ordered Mg0.8Zn0.2Se [No. 160] / HLE17 / mean electron effective mass 0.26 m_e
La2O3(0001) with a Ti(0001) overlayer / r2SCAN+rVV10 (remark: this method failed a lab check: a work of adhesion's change between two substrates) / work of separation 2.14 J/m² / work of adhesion (at most twice the metal's surface energy) 2.14 J/m² / contact angle 96.4 degrees
ErNiIn [P-62m], (20-21) surface, no spin / r²SCAN / surface energy 1.31 J/m2
ZnAl2O4 spinel [No. 227], bromine substitutional on oxygen (BrO), 1 out of 16 / mBEEF (remark: doubtful: it includes the strain energy of another functional's geometry) / substitution energy 8.19 eV
Hf4GeC2Bi [No. 187], antimony substitutional on germanium (SbGe), 1 out of 4 / HISS / density of states within about 0.4 eV of the Fermi level 0.339 states/eV per atom
Cs3GdF6 [No. 87] / r²SCAN / calculated least direct gap 6.07 eV
InSiP3 [No. 62] / r²SCAN / rms displacement at 298 K (In, a) 0.086 Å / rms displacement at 298 K (In, b) 0.110 Å / rms displacement at 298 K (In, c) 0.121 Å / rms displacement at 298 K (Si, a) 0.080 Å / rms displacement at 298 K (Si, b) 0.074 Å / rms displacement at 298 K (Si, c) 0.087 Å
CuVS2 [R3m] / r²SCAN (remark: With all its spins parallel, the crystal lies 75 meV per spin above this order in r2SCAN, which is far less than in the model. So its spins don't follow the model, and none of these values can be relied on) / Curie Weiss temperature -1410 K
cubic Ba3SnO(110)/spinel MgSc2S4(110) contact / r2SCAN+rVV10 with HSE06 band edges (remark: this method failed a lab check: a barrier's change between two metals on one substrate) / electron barrier 0.02 eV / hole barrier 2.59 eV
Ti8SiC3 [No. 166], +2.4% (10-10) biaxial strain, out-of-plane dimension fixed / r²SCAN / density of states within about 0.4 eV of the Fermi level 0.679 states/eV per atom / energy relative to the unstrained cell 12.09 meV/atom / mean in-plane stress, positive in tension 5.336 GPa
Gd3NbO7 [No. 20], neutral gadolinium vacancy (VGd), Wyckoff position 8c at (0.23, 0.27, 0.76), Gd-rich limit / r²SCAN / formation energy 11.80 eV
C12H8AgN3O5 [No. 2] / r2SCAN+rVV10 shifted to the HSE06 gap / refractive index at long wavelengths 2.31 / electronic permittivity 5.34 / birefringence at long wavelengths 1.408 / birefringence at 589 nm 1.210 / onset of direct absorption at 1 per μm 1.58 eV
MgCdTeSe [R3m] / r²SCAN / band gap's slope at 300 K -0.58 meV/K / band gap's zero point shift -79 meV / band gap's shift at 300 K -216 meV / band gap's change from 0 to 300 K -137 meV / mean electronic permittivity 5.70
LaRu [No. 62] / r²SCAN / nearest neighbours (Ru–Ru) 2.39 Å / nearest neighbours (La–Ru) 2.90 Å
LaAmBr4 [C2/c] / r2SCAN+rVV10 / nearest neighbours (Am–Br) 3.09 Å / nearest neighbours (La–Br) 3.09 Å
Cs2ScPuBr6 [No. 225] / r2SCAN+rVV10 / magnetisation 0.23 T / spin polarisation at Fermi level 100 %
Pt9Cu2Au [P4/mmm] / r²SCAN / unscreened plasma energy of free electrons 5.64 eV / least unscreened plasma energy over polarisations 5.32 eV / plasmonic quality −ε1/ε2 at 633 nm 0.88 / sunlight absorbed by an opaque piece 22 % / daylight through a 10 nm film 20 % / width of hyperbolic range 0.00 eV
BaMg2Zn2Ge2 [No. 166] / r²SCAN / interband ε2 (3 eV) 22 / interband ε2 (5 eV) 5.1
BaCu2As2 (001) surface [No. 139], outermost layer half a layer of Ba, subsurface As / r²SCAN / outer atoms move out from slab middle (Ba) -0.46 Å
SrFe2(SeO3)4 [P2/m], at 600 K / r2SCAN+U / lattice thermal conductivity (a) 1.5 W/(m K) / lattice thermal conductivity (b) 2.3 W/(m K) / lattice thermal conductivity (c) 1.6 W/(m K)
PbGaNpCl6 [No. 163] / r2SCAN+U / electrons per atom (filled shells, Pb 6s) 2.0 / band centre from the valence band top (filled shells, Pb 6s) -7.26 eV / electrons per atom (filled shells, Pb 6p) 1.2 / electrons per atom (filled shells, Ga 4s) 2.0 / band centre from the valence band top (filled shells, Ga 4s) -3.49 eV / electrons per atom (filled shells, Ga 4p) 0.7
Li3N [No. 221] / CHGNet 0.3.0 (machine-learned potential) / elastic constant C11 65.43 GPa / elastic constant C12 24.67 GPa / elastic constant C44 -2.12 GPa
Nb2FePdSn2 [No. 122] / HSE06 with spin–orbit coupling / undoped carriers of each sign (600 K) 8.5e+16 per cm³ / undoped carriers of each sign (900 K) 2.2e+18 per cm³
Na2CuAsS4 [No. 121] / LDA / volume 21.9 Å³/atom